The (100) surface of Zr4Zn2O [C2/m] was studied in DFT-PBEsol, where its work function equals 3.91 eV.

Within DFT (r2SCAN), SmCrS3 [Pnma] (at 300 K) is found to have a median speed (heat carriers along the best direction) of 2.0 km/s and a median lifetime (heat carriers along the best direction) of 6.2 ps.

V2Mo [I4/mmm] was studied in optB88-vdW, where its theoretical band gap equals 0.00 eV.

The (210) surface of Zn5Se4S [I-4] was studied in r2SCAN+rVV10, where its surface ionization energy equals 6.02 eV.

Within r2SCAN+rVV10, C9H16O5Si2 [C2/c] is found to have a field gradient Vzz (Si) of -4.29 ×10²¹ V/m² and a field gradient's asymmetry (Si) of 0.42.

SrAg(SeO3)2 [C2/c] was studied in DFT (r2SCAN), where its electron effective mass equals 11.00 electron masses.

BeAl2Po4 [I-4] was studied in r2SCAN+rVV10, where its electrons per atom (filled shells, Al 3p) equals 1.8, its band centre from the valence band top (filled shells, Al 3p) equals -4.11 eV, its electrons per atom (filled shells, Po 6p) equals 4.2 and its band centre from the valence band top (filled shells, Po 6p) equals -2.49 eV.

diyttrium carbide [P-3m1] was studied in r2SCAN+rVV10, where its states at the Fermi level per eV per atom of its element (Y 4d) equals 0.68 and its states at the Fermi level per eV per atom of its element (C 2p) equals 0.11.

CaLa2Ir [R-3m] was studied in PET-OMAD-S (machine-learned potential), where its shear modulus (Hill average) equals 4.91 GPa, its Young's modulus (Hill average) equals 13.65 GPa, its elastic constant C11 equals 32.25 GPa, its elastic constant C12 equals 14.15 GPa, its elastic constant C13 equals 16.10 GPa and its elastic constant C33 equals 30.52 GPa.

Ba2Ag3Zn4Ga [P-4m2] was studied in DFT (r2SCAN), where its bulk modulus equals 51 GPa.

Within hybrid DFT (HSE06), the point defect Cu_i in a-ZrO2 (avg. over sites) (remark: this method missed its lab check; a learned potential made the glass) is found to have a vertical level above valence band (charge +3 to +2) of 1.99 eV, a vertical level below conduction band (charge +3 to +2) of 3.22 eV, a vertical level above valence band (charge +2 to +1) of 3.77 eV, a vertical level below conduction band (charge +2 to +1) of 1.44 eV, a vertical level above valence band (charge +1 to +2) of 0.71 eV and a vertical level below conduction band (charge +1 to +2) of 4.50 eV.

Within vdW-DF3-opt2, Ba2BiH [P4/nmm] is found to have a hole mass (harmonic mean over directions) of 0.260 m_e, a shear modulus (Hill average) of 20.61 GPa, a Young's modulus (Hill average) of 50.57 GPa, an elastic constant C11 of 58.76 GPa and an elastic constant C12 of 18.27 GPa.

Within r2SCAN+rVV10, Pu3TeCl7 [P3m1] is found to have a nearest neighbours (Pu–Cl) of 2.72 Å and a nearest neighbours (Pu–Te) of 3.04 Å.

Within r2SCAN+rVV10, Tl2SrPaBr8 [P2/m] is found to have a site moments (Pa) of 0.96 μB.

Within r2SCAN+U, SrMnSiO5 [Cmce] is found to have a largest atomic moment of 2.57 μB, a magnetisation of 0.00 T and a lead of parallel spins over the best other order of -2.7 meV per magnetic atom.

NaCu2RuCl8 [P-1] was studied in r2SCAN+U+rVV10, where its magnetic moment equals 0.00 μB per atom.

Within DFT-PBEsol, Co2LiSi [Fm-3m] (lattice fixed to that of Co2FeSi) is found to have a density of states within about 0.2 eV of the Fermi level of 0.676 states/eV per atom, a mean Fermi velocity of 3.432 10⁵ m/s, a shear modulus (Hill average) of 100.2 GPa, a Young's modulus (Hill average) of 240.0 GPa, an elastic constant C11 of 248.4 GPa and an elastic constant C12 of 73.87 GPa.

Mg2PbGePAs3 [P1] was studied in PET-OMAD-S (machine-learned potential), where its bulk modulus equals 51 GPa.

Ca3Pd9GeB2 [P-3m1] was studied in DFT (r2SCAN), where its states at the Fermi level equals 0.35 per eV per atom.

Within DFT (r2SCAN), Sr4Cu3Au [Pmm2] is found to have a states at the Fermi level of 0.58 per eV per atom.

InBS2 [R-3m] was studied in DFT (r2SCAN), where its energy above hull equals 160 meV/atom, its cohesive energy equals 4.09 eV/atom and its density equals 3.77 g/cm³.

The (11-20) surface of sodium diselenide [P63/mmc] (d_slab = 7.0 Å) was studied in HISS, where its theoretical smallest direct gap equals 2.064 eV.

LiBe2AsH2 [P21/m] was studied in DFT (r2SCAN), where its mean Bader charge (Li) equals 0.89 e, its mean Bader charge (Be) equals 1.62 e, its mean Bader charge (As) equals -2.31 e and its mean Bader charge (H) equals -0.91 e.

Mg2Zn2CdS2Te3 [Cm] was studied in DFT-PBEsol, where its longitudinal speed of sound in a polycrystal equals 3.997 km/s, its transverse speed of sound in a polycrystal equals 1.985 km/s and its elastic Debye temperature equals 220.9 K.

Within DFT-PBEsol, V5Au [Cmmm] is found to have an elastic Debye temperature of 406.4 K.

The (0001) surface of URhIn [P-62m] (U3Rh-terminated, with Rh2In3 beneath) was studied in DFT (r2SCAN), where its work function equals 2.88 eV.

Within r2SCAN, with independent particles, VWMnCo9 [R3m] is found to have a film's extinction coefficient k at 193 nm of 2.07, a film's refractive index n at 193 nm of 0.99 and a thickness for an optical density of 3 at 193 nm of 55 nm.

Cs3Ag2ZnF9 [P4/mmm] was studied in DFT (r2SCAN), where its colour CIELAB (L*) equals 29, its colour CIELAB (a*) equals 37, its colour CIELAB (b*) equals 39 and its colour CIELAB (C*) equals 54.

Rb2PbBr2I2 [I4/mmm] was studied in WC, where its formation energy equals -1.59 eV per atom.

Within the study of adsorption in HSE06+D4 (starting from r2SCAN's structures), the (001) surface of LiZr2N3 [Cmcm] (remark: at this coverage) is found to have an adsorption energy of H by HSE06+D4 of -0.25 eV.

Within DFT (r2SCAN), Zn4SeS3 [R3m] is found to have a lattice thermal conductivity along a at 300 K by the Boltzmann equation in r2SCAN of 19.40 W/(m K), a lattice thermal conductivity along b at 300 K by the Boltzmann equation in r2SCAN of 19.40 W/(m K), a lattice thermal conductivity along c at 300 K by the Boltzmann equation in r2SCAN of 17.17 W/(m K), a free path beyond which half of the heat is carried at 300 K by the Boltzmann equation in r2SCAN of 240.9 nm, a mean lattice thermal conductivity with one isotope of each element at 300 K by the Boltzmann equation in r2SCAN of 19.59 W/(m K) and a share of the heat-carrying phonons' scattering that is by four-phonon collisions at 300 K by the Boltzmann equation in r2SCAN of 14.7 %.

Cu4AuZn5 [P4/mmm] was studied in DFT (r2SCAN), where its electrons per atom (filled shells, Cu 3d) equals 9.8, its band centre from the Fermi level (filled shells, Cu 3d) equals -3.41 eV, its electrons per atom (filled shells, Au 5d) equals 9.8, its band centre from the Fermi level (filled shells, Au 5d) equals -5.19 eV, its electrons per atom (filled shells, Zn 3d) equals 10 and its band centre from the Fermi level (filled shells, Zn 3d) equals -7.78 eV.